Calculated properties

Q: What does r2SCAN give for EuHfS3 [Pnma] (at 600 K)?
A: The κph is 1.2 W/(m·K), the κL (isotopically pure) is 1.2 W/(m·K), the lattice thermal conductivity κL for 100 nm grains is 1.1 W/(m·K), the lattice contribution to the thermal diffusivity is 0.68 mm²/s, the volumetric heat capacity at constant volume is 1.80 MJ/(m³ K) and the heat-capacity-weighted phonon–phonon linewidth in per cent of frequency is 5.4.

Q: What does r2SCAN give for ZnBeS2 (zinc beryllium sulfide) [Pmn21, #31] (calculated at 300 K)?
A: The κph is 20 W/(m·K), the κL (isotopically pure) is 21 W/(m·K), the lattice thermal conductivity κL for 100 nm grains is 7.6 W/(m·K), the lattice contribution to the thermal diffusivity is 9.9 mm²/s, the volumetric heat capacity at constant volume is 2.02 MJ/(m³ K) and the heat-capacity-weighted phonon–phonon linewidth in per cent of frequency is 0.74.

Task: estimate the r2SCAN result for Cu2SiS3 [Cmc21, #36] (calculated at 600 K).
Answer: κph 2.7 W/(m·K), κL (isotopically pure) 2.7 W/(m·K), lattice thermal conductivity κL for 100 nm grains 1.4 W/(m·K), lattice contribution to the thermal diffusivity 1.2 mm²/s, volumetric heat capacity at constant volume 2.29 MJ/(m³ K) and heat-capacity-weighted phonon–phonon linewidth in per cent of frequency 6.9

Q: What does r2SCAN+rVV10 give for bismuth telluride chloride (BiTeCl) [P63mc, #186] (calculated at 300 K)?
A: The κph is 2.5 W/(m·K), the κL (isotopically pure) is 2.5 W/(m·K), the lattice thermal conductivity κL for 100 nm grains is 1.7 W/(m·K), the lattice contribution to the thermal diffusivity is 2.0 mm²/s, the volumetric heat capacity at constant volume is 1.23 MJ/(m³ K) and the heat-capacity-weighted phonon–phonon linewidth in per cent of frequency is 2.6.

Q: What does r2SCAN+rVV10 give for KZnSb (potassium zinc antimonide) [P63/mmc, #194] (calculated at 300 K)?
A: The κph is 3.1 W/(m·K), the κL (isotopically pure) is 3.2 W/(m·K), the lattice thermal conductivity κL for 100 nm grains is 2.2 W/(m·K), the lattice contribution to the thermal diffusivity is 2.4 mm²/s, the volumetric heat capacity at constant volume is 1.32 MJ/(m³ K) and the heat-capacity-weighted phonon–phonon linewidth in per cent of frequency is 2.3.

Q: What does r2SCAN give for orthorhombic CaZrO3 [Pnma] (at 600 K)?
A: The κph is 2.5 W/(m·K), the κL (isotopically pure) is 2.5 W/(m·K), the lattice thermal conductivity κL for 100 nm grains is 2.2 W/(m·K), the lattice contribution to the thermal diffusivity is 0.83 mm²/s, the volumetric heat capacity at constant volume is 3.02 MJ/(m³ K) and the heat-capacity-weighted phonon–phonon linewidth in per cent of frequency is 6.9.

Task: estimate the r2SCAN+rVV10 result for vanadium(V) oxide (V2O5) [C2/m, #12] (calculated at 600 K).
Answer: lattice thermal conductivity (κl) along [100] 3.7 W/(m·K), lattice thermal conductivity along the b axis 5.8 W/(m·K) and κ_lat (c axis) 2.2 W/(m·K)

Task: estimate the r2SCAN+U+rVV10 result for vanadium(III) oxide chloride (VOCl) [Pmmn, #59] (calculated at 600 K).
Answer: κph 6.8 W/(m·K), κL (isotopically pure) 6.8 W/(m·K), lattice thermal conductivity κL for 100 nm grains 4.8 W/(m·K), lattice contribution to the thermal diffusivity 2.8 mm²/s, volumetric heat capacity at constant volume 2.39 MJ/(m³ K) and heat-capacity-weighted phonon–phonon linewidth in per cent of frequency 3.8

Q: What does r2SCAN give for Sm2MoO6 [C2/c] (at 300 K)?
A: The lattice thermal conductivity (κl) along [100] is 2.6 W/(m·K), the lattice thermal conductivity along the b axis is 2.4 W/(m·K) and the κ_lat (c axis) is 3.3 W/(m·K).

Q: What does r2SCAN+U give for SrCaVF6 [P-31c] (at 300 K)?
A: The κph is 2.8 W/(m·K), the κL (isotopically pure) is 2.8 W/(m·K), the lattice thermal conductivity κL for 100 nm grains is 2.2 W/(m·K), the lattice contribution to the thermal diffusivity is 1.2 mm²/s, the volumetric heat capacity at constant volume is 2.29 MJ/(m³ K) and the heat-capacity-weighted phonon–phonon linewidth in per cent of frequency is 3.2.

Task: estimate the r2SCAN+rVV10 result for W2SeS3 [P-6m2, #187] (calculated at 600 K).
Answer: lattice thermal conductivity (κl) along [100] 72 W/(m·K), lattice thermal conductivity along the b axis 72 W/(m·K) and κ_lat (c axis) 0.67 W/(m·K)

Q: What does r2SCAN+rVV10 give for claudetite I (arsenic(III) oxide) (calculated at 300 K)?
A: The κph is 2.0 W/(m·K), the κL (isotopically pure) is 2.0 W/(m·K), the lattice thermal conductivity κL for 100 nm grains is 1.7 W/(m·K), the lattice contribution to the thermal diffusivity is 0.95 mm²/s, the volumetric heat capacity at constant volume is 2.06 MJ/(m³ K) and the heat-capacity-weighted phonon–phonon linewidth in per cent of frequency is 3.1.

Q: What does r2SCAN+rVV10 give for Ba2SrTe3 (barium strontium telluride) [P-3m1, #164] (calculated at 300 K)?
A: The κph is 6.4 W/(m·K), the κL (isotopically pure) is 6.6 W/(m·K), the lattice thermal conductivity κL for 100 nm grains is 4.6 W/(m·K), the lattice contribution to the thermal diffusivity is 6.5 mm²/s, the volumetric heat capacity at constant volume is 0.99 MJ/(m³ K) and the heat-capacity-weighted phonon–phonon linewidth in per cent of frequency is 0.88.

Q: What does r2SCAN give for stillwellite-type PrGeBO5 [P31, #144] (calculated at 600 K)?
A: The κph is 2.3 W/(m·K), the κL (isotopically pure) is 2.3 W/(m·K), the lattice thermal conductivity κL for 100 nm grains is 2.0 W/(m·K), the lattice contribution to the thermal diffusivity is 0.75 mm²/s, the volumetric heat capacity at constant volume is 3.02 MJ/(m³ K) and the heat-capacity-weighted phonon–phonon linewidth in per cent of frequency is 4.2.

Task: estimate the r2SCAN+U result for BaLa2Cr2O7 (barium lanthanum chromium oxide) [I4/mmm, #139] (calculated at 300 K).
Answer: κph 7.2 W/(m·K), κL (isotopically pure) 7.2 W/(m·K), lattice thermal conductivity κL for 100 nm grains 4.2 W/(m·K), lattice contribution to the thermal diffusivity 2.8 mm²/s, volumetric heat capacity at constant volume 2.56 MJ/(m³ K) and heat-capacity-weighted phonon–phonon linewidth in per cent of frequency 2.0

Q: What does r2SCAN+U give for Ba3Fe3NbSi2O14 [P321, #150] (calculated at 600 K)?
A: The lattice thermal conductivity (κl) along [100] is 1.2 W/(m·K), the lattice thermal conductivity along the b axis is 1.2 W/(m·K) and the κ_lat (c axis) is 1.7 W/(m·K).

Q: What does r2SCAN+U give for FeIn(BO3)2 [R-3, #148] (calculated at 300 K)?
A: The lattice thermal conductivity (κl) along [100] is 15 W/(m·K), the lattice thermal conductivity along the b axis is 15 W/(m·K) and the κ_lat (c axis) is 13 W/(m·K).

Task: estimate the r2SCAN result for Na3La9O3(BO3)8 [P-62m, #189] (calculated at 300 K).
Answer: κph 2.1 W/(m·K), κL (isotopically pure) 2.3 W/(m·K), lattice thermal conductivity κL for 100 nm grains 1.7 W/(m·K), lattice contribution to the thermal diffusivity 0.93 mm²/s, volumetric heat capacity at constant volume 2.30 MJ/(m³ K) and heat-capacity-weighted phonon–phonon linewidth in per cent of frequency 3.2

Task: estimate the r2SCAN+U result for CaCrTi(PO4)3 [R3c, #161] (calculated at 300 K).
Answer: κph 1.9 W/(m·K), κL (isotopically pure) 1.9 W/(m·K), lattice thermal conductivity κL for 100 nm grains 1.8 W/(m·K), lattice contribution to the thermal diffusivity 0.90 mm²/s, volumetric heat capacity at constant volume 2.13 MJ/(m³ K) and heat-capacity-weighted phonon–phonon linewidth in per cent of frequency 3.8

Task: estimate the r2SCAN+rVV10 result for CdIn2GeAs4 [I-42m, #121] (calculated at 300 K).
Answer: lattice thermal conductivity (κl) along [100] 9.9 W/(m·K), lattice thermal conductivity along the b axis 9.9 W/(m·K) and κ_lat (c axis) 9.3 W/(m·K)

Task: estimate the r2SCAN result for Ca2TiO4 [Pnma] (at 300 K).
Answer: κph 6.4 W/(m·K), κL (isotopically pure) 6.5 W/(m·K), lattice thermal conductivity κL for 100 nm grains 4.4 W/(m·K), lattice contribution to the thermal diffusivity 2.9 mm²/s, volumetric heat capacity at constant volume 2.17 MJ/(m³ K) and heat-capacity-weighted phonon–phonon linewidth in per cent of frequency 1.6

Q: What does r2SCAN give for copper zinc tin sulfide (Cu2ZnSnS4) [Pmn21, #31] (calculated at 300 K)?
A: The κph is 9.0 W/(m·K), the κL (isotopically pure) is 9.1 W/(m·K), the lattice thermal conductivity κL for 100 nm grains is 3.6 W/(m·K), the lattice contribution to the thermal diffusivity is 4.7 mm²/s, the volumetric heat capacity at constant volume is 1.91 MJ/(m³ K) and the heat-capacity-weighted phonon–phonon linewidth in per cent of frequency is 2.0.
Measurements on Cu2ZnSnS4 (I-4) find a thermal conductivity of 4.72 W/(m K) (300 K).

Q: What does r2SCAN+U give for CoPdPt2O6 (cobalt palladium platinum oxide) [Cmmm, #65] (calculated at 600 K)?
A: The lattice thermal conductivity (κl) along [100] is 9.8 W/(m·K), the lattice thermal conductivity along the b axis is 8.5 W/(m·K) and the κ_lat (c axis) is 16 W/(m·K).

Task: estimate the r2SCAN result for La2MgZnS5 [Cmc21] (at 600 K).
Answer: lattice thermal conductivity (κl) along [100] 1.7 W/(m·K), lattice thermal conductivity along the b axis 1.1 W/(m·K) and κ_lat (c axis) 1.1 W/(m·K)

Q: What does r2SCAN+rVV10 give for VW3Se8 (vanadium tungsten selenide) [P-6m2, #187] (calculated at 600 K)?
A: The lattice thermal conductivity (κl) along [100] is 24 W/(m·K), the lattice thermal conductivity along the b axis is 24 W/(m·K) and the κ_lat (c axis) is 0.47 W/(m·K).

Task: estimate the r2SCAN result for Cu3PtO6 [R3] (at 300 K).
Answer: lattice thermal conductivity (κl) along [100] 9.7 W/(m·K), lattice thermal conductivity along the b axis 9.7 W/(m·K) and κ_lat (c axis) 9.6 W/(m·K)

Q: What does r2SCAN give for Ba3MgRu2O9 (barium magnesium ruthenium oxide) [P-3m1, #164] (calculated at 600 K)?
A: The κph is 3.3 W/(m·K), the κL (isotopically pure) is 3.3 W/(m·K), the lattice thermal conductivity κL for 100 nm grains is 2.6 W/(m·K), the lattice contribution to the thermal diffusivity is 1.1 mm²/s, the volumetric heat capacity at constant volume is 2.99 MJ/(m³ K) and the heat-capacity-weighted phonon–phonon linewidth in per cent of frequency is 4.2.

Q: What does r2SCAN+rVV10 give for WMoS4 (tungsten molybdenum sulfide) [P-6m2, #187] (calculated at 300 K)?
A: The lattice thermal conductivity (κl) along [100] is 150 W/(m·K), the lattice thermal conductivity along the b axis is 150 W/(m·K) and the κ_lat (c axis) is 1.7 W/(m·K).

Task: estimate the r2SCAN+rVV10 result for matlockite-type barium fluoride bromide [P4/nmm, #129] (calculated at 600 K).
Answer: lattice thermal conductivity (κl) along [100] 1.6 W/(m·K), lattice thermal conductivity along the b axis 1.6 W/(m·K) and κ_lat (c axis) 1.1 W/(m·K)

Q: What does r2SCAN give for BaBiO(BO3) [Pnma] (at 300 K)?
A: The κph is 2.4 W/(m·K), the κL (isotopically pure) is 2.5 W/(m·K), the lattice thermal conductivity κL for 100 nm grains is 1.9 W/(m·K), the lattice contribution to the thermal diffusivity is 1.2 mm²/s, the volumetric heat capacity at constant volume is 1.96 MJ/(m³ K) and the heat-capacity-weighted phonon–phonon linewidth in per cent of frequency is 2.8.

Q: What does r2SCAN give for LiScSiO4 [Pnma] (at 300 K)?
A: The κph is 4.8 W/(m·K), the κL (isotopically pure) is 4.9 W/(m·K), the lattice thermal conductivity κL for 100 nm grains is 3.7 W/(m·K), the lattice contribution to the thermal diffusivity is 1.8 mm²/s and the volumetric heat capacity at constant volume is 2.68 MJ/(m³ K).

Task: estimate the r2SCAN result for Ba2MgB6O12 [R-3, #148] (calculated at 600 K).
Answer: κph 1.6 W/(m·K), lattice thermal conductivity κL for 100 nm grains 1.4 W/(m·K), lattice contribution to the thermal diffusivity 0.53 mm²/s and volumetric heat capacity at constant volume 2.95 MJ/(m³ K)